Y2Mg2Fe (I4/mmm, No. 139) / r²SCAN / ΔE_hull 112 meV per atom / cohesive energy of the solid 3.24 eV/atom / electronic DOS g(EF) 0.69 per eV per atom / γ_band 8.15 mJ/(mol K²) / calculated density 3.88 g cm⁻³
Sr2Cu2In3 (C2/m, No. 12) / r²SCAN / ΔE_hull 115 meV per atom / cohesive energy of the solid 2.97 eV/atom / electronic DOS g(EF) 0.44 per eV per atom / γ_band 7.21 mJ/(mol K²) / calculated density 6.18 g cm⁻³
CuMnPtO6 (P-31c, No. 163) / r²SCAN / ΔE_hull 117 meV per atom / cohesive energy of the solid 4.25 eV/atom / electronic DOS g(EF) 0.19 per eV per atom / γ_band 3.96 mJ/(mol K²) / calculated density 7.59 g cm⁻³ / spin-orbit-corrected formation energy per atom -0.949 eV/atom
Ti3NiPd2 (Cmmm) / r²SCAN / ΔE_hull 50 meV per atom / cohesive energy of the solid 4.94 eV/atom / electronic DOS g(EF) 0.96 per eV per atom / γ_band 13.62 mJ/(mol K²) / calculated density 7.79 g cm⁻³
KEu4S5 (C2/m, No. 12) / r2SCAN+rVV10 / ΔE_hull 0.0 meV per atom / cohesive energy of the solid 4.91 eV/atom / electronic DOS g(EF) 1.13 per eV per atom / γ_band 26.5 mJ/(mol K²) / calculated density 5.22 g cm⁻³
LaAgAu4Ga2 (R-3m, No. 166) / r²SCAN / ΔE_hull 96 meV per atom / cohesive energy of the solid 3.69 eV/atom / electronic DOS g(EF) 0.32 per eV per atom / γ_band 6.00 mJ/(mol K²) / calculated density 12.12 g cm⁻³ / spin-orbit-corrected formation energy per atom -0.420 eV/atom
HfFeP (P-62m, No. 189) / r²SCAN / ΔE_hull 0.0 meV per atom / cohesive energy of the solid 5.78 eV/atom / electronic DOS g(EF) 0.28 per eV per atom / γ_band 1.98 mJ/(mol K²) / calculated density 10.49 g cm⁻³ / spin-orbit-corrected formation energy per atom -0.976 eV/atom
Ti4Mo3Pt (Pmmm, No. 47) / r²SCAN / ΔE_hull 67 meV per atom / cohesive energy of the solid 5.52 eV/atom / electronic DOS g(EF) 1.02 per eV per atom / γ_band 19.20 mJ/(mol K²) / calculated density 8.98 g cm⁻³ / spin-orbit-corrected formation energy per atom -0.354 eV/atom
Ba3AgIn3 (C2/m, No. 12) / r²SCAN / ΔE_hull 66 meV per atom / cohesive energy of the solid 2.78 eV/atom / electronic DOS g(EF) 0.98 per eV per atom / γ_band 16.10 mJ/(mol K²) / calculated density 5.60 g cm⁻³
SrInSn (P-6m2, No. 187) / r²SCAN / ΔE_hull 97 meV per atom / cohesive energy of the solid 3.02 eV/atom / electronic DOS g(EF) 0.39 per eV per atom / γ_band 2.73 mJ/(mol K²) / calculated density 5.52 g cm⁻³ / spin-orbit-corrected formation energy per atom -0.540 eV/atom
Sc4NS3 (Cmmm, No. 65) / r²SCAN / ΔE_hull 71 meV per atom / cohesive energy of the solid 5.79 eV/atom / electronic DOS g(EF) 0.37 per eV per atom / γ_band 7.04 mJ/(mol K²) / calculated density 3.73 g cm⁻³
Sc2ZrCoCu2Al3 (Amm2, No. 38) / r²SCAN / ΔE_hull 31 meV per atom / cohesive energy of the solid 4.59 eV/atom / electronic DOS g(EF) 0.75 per eV per atom / γ_band 15.93 mJ/(mol K²) / calculated density 5.07 g cm⁻³
Y4Au3Sn (Pmm2) / r²SCAN / ΔE_hull 33 meV per atom / cohesive energy of the solid 4.66 eV/atom / electronic DOS g(EF) 0.65 per eV per atom / γ_band 12.24 mJ/(mol K²) / calculated density 8.89 g cm⁻³ / spin-orbit-corrected formation energy per atom -0.940 eV/atom
Ag6AuIn2 (C2/m) / r²SCAN / ΔE_hull 26 meV per atom / cohesive energy of the solid 2.90 eV/atom / electronic DOS g(EF) 0.27 per eV per atom / γ_band 5.67 mJ/(mol K²) / calculated density 10.86 g cm⁻³ / spin-orbit-corrected formation energy per atom -0.079 eV/atom
BaLaIr (R-3m, No. 166) / r2SCAN+rVV10 / ΔE_hull 109 meV per atom / cohesive energy of the solid 5.08 eV/atom / electronic DOS g(EF) 0.52 per eV per atom / γ_band 3.69 mJ/(mol K²) / calculated density 6.87 g cm⁻³ / spin-orbit-corrected formation energy per atom -0.359 eV/atom
SrFe4Am3O12 (Pm, No. 6) / r2SCAN+U / ΔE_hull 31 meV per atom / electronic DOS g(EF) 0.42 per eV per atom / γ_band 20.0 mJ/(mol K²) / calculated density 8.67 g cm⁻³ / spin-orbit-corrected formation energy per atom -2.536 eV/atom
GdNi3Al9 (R32, No. 155) / r²SCAN / ΔE_hull 0.0 meV per atom / cohesive energy of the solid 4.41 eV/atom / electronic DOS g(EF) 0.18 per eV per atom / γ_band 5.6 mJ/(mol K²) / calculated density 4.61 g cm⁻³
CaSc2Zr3N6 (C2/m, No. 12) / r²SCAN / ΔE_hull 28 meV per atom / cohesive energy of the solid 6.63 eV/atom / electronic DOS g(EF) 0.20 per eV per atom / γ_band 5.6 mJ/(mol K²) / calculated density 5.54 g cm⁻³
Ba2ScBi2 (Ibam, No. 72) / r2SCAN+rVV10 / ΔE_hull 38 meV per atom / cohesive energy of the solid 3.76 eV/atom / electronic DOS g(EF) 0.26 per eV per atom / γ_band 3.00 mJ/(mol K²) / calculated density 6.14 g cm⁻³ / spin-orbit-corrected formation energy per atom -0.989 eV/atom
Zr2MnRu5Si2 (P4/mbm) / r²SCAN / ΔE_hull 52 meV per atom / cohesive energy of the solid 6.19 eV/atom / electronic DOS g(EF) 0.37 per eV per atom / γ_band 8.8 mJ/(mol K²) / calculated density 8.79 g cm⁻³
CaPdIn (P-62m) / r²SCAN / ΔE_hull 23 meV per atom / cohesive energy of the solid 3.61 eV/atom / electronic DOS g(EF) 0.59 per eV per atom / γ_band 4.20 mJ/(mol K²) / calculated density 6.42 g cm⁻³
HfZr5Rh6 (C2/m, No. 12) / r²SCAN / ΔE_hull 0.0 meV per atom / cohesive energy of the solid 6.52 eV/atom / electronic DOS g(EF) 0.42 per eV per atom / γ_band 12.0 mJ/(mol K²) / calculated density 9.65 g cm⁻³ / spin-orbit-corrected formation energy per atom -0.898 eV/atom
FeNi3As2 (P-1, No. 2) / r²SCAN / ΔE_hull 104 meV per atom / cohesive energy of the solid 4.21 eV/atom / electronic DOS g(EF) 0.53 per eV per atom / γ_band 7.56 mJ/(mol K²) / calculated density 8.43 g cm⁻³
Ca2Ir7Al12 (P-6, No. 174) / r²SCAN / ΔE_hull 56 meV per atom / cohesive energy of the solid 5.47 eV/atom / electronic DOS g(EF) 0.33 per eV per atom / γ_band 16.2 mJ/(mol K²) / calculated density 8.50 g cm⁻³ / spin-orbit-corrected formation energy per atom -0.829 eV/atom
Hf4Bi3 (I-43d, No. 220) / r²SCAN / ΔE_hull 121 meV per atom / cohesive energy of the solid 4.73 eV/atom / electronic DOS g(EF) 0.69 per eV per atom / γ_band 11.41 mJ/(mol K²) / calculated density 13.3 g cm⁻³ / spin-orbit-corrected formation energy per atom -0.085 eV/atom
BaIn2Ga4 (Immm) / r²SCAN / ΔE_hull 41 meV per atom / cohesive energy of the solid 2.92 eV/atom / electronic DOS g(EF) 0.37 per eV per atom / γ_band 6.16 mJ/(mol K²) / calculated density 6.30 g cm⁻³
Ca6Mg5Ga (Immm) / r²SCAN / ΔE_hull 40 meV per atom / cohesive energy of the solid 2.14 eV/atom / electronic DOS g(EF) 0.66 per eV per atom / γ_band 18.7 mJ/(mol K²) / calculated density 2.00 g cm⁻³
MgNi10P3 (Fm-3m, No. 225) / r²SCAN / ΔE_hull 39 meV per atom / cohesive energy of the solid 4.59 eV/atom / electronic DOS g(EF) 0.52 per eV per atom / γ_band 17.2 mJ/(mol K²) / calculated density 7.11 g cm⁻³
LuFe4Ge2 (P42/mnm, No. 136) / r²SCAN / ΔE_hull 58 meV per atom / cohesive energy of the solid 4.64 eV/atom / electronic DOS g(EF) 0.50 per eV per atom / γ_band 8.19 mJ/(mol K²) / calculated density 8.70 g cm⁻³
SrAg2Au3 (P6/mmm, No. 191) / r²SCAN / ΔE_hull 44 meV per atom / cohesive energy of the solid 3.36 eV/atom / electronic DOS g(EF) 0.34 per eV per atom / γ_band 4.86 mJ/(mol K²) / calculated density 11.61 g cm⁻³ / spin-orbit-corrected formation energy per atom -0.395 eV/atom
BaLaCu2Sb2 (P-3m1, No. 164) / r2SCAN+rVV10 / ΔE_hull 51 meV per atom / cohesive energy of the solid 4.26 eV/atom / electronic DOS g(EF) 0.50 per eV per atom / γ_band 7.02 mJ/(mol K²) / calculated density 6.74 g cm⁻³ / spin-orbit-corrected formation energy per atom -0.874 eV/atom
ZrTi3Sb2P2 (P3m1) / r²SCAN / ΔE_hull 9 meV per atom / cohesive energy of the solid 5.03 eV/atom / electronic DOS g(EF) 0.32 per eV per atom / γ_band 6.00 mJ/(mol K²) / calculated density 5.96 g cm⁻³ / spin-orbit-corrected formation energy per atom -1.075 eV/atom